formula	symmetry	system	method	remark	Seebeck coefficient at 600 K (doping 1e+18 per cm³) [μV/K]	Seebeck coefficient at 600 K (doping 1e+19 per cm³) [μV/K]	Seebeck coefficient at 600 K (doping 1e+20 per cm³) [μV/K]	Seebeck coefficient at 600 K (doping 1e+21 per cm³) [μV/K]
lanthanum(III) tungstate (La2W3O12)	C2/c	mobile holes (h⁺)	HSE06 with spin–orbit coupling	The holes are so heavy that they may hop rather than move in bands, which the calculation assumes	792	594	396	200
Ba3AsN	C2/m	mobile holes (h⁺)	HSE06 with spin–orbit coupling	-	473	282	137	92